compound & symmetry & method & permittivity at 633 nm (ε1) & permittivity at 633 nm (ε2) \\
\hline
Nb$_4$C$_2$SbS & P-6m2, No. 187 & r²SCAN & -8.2 & 20 \\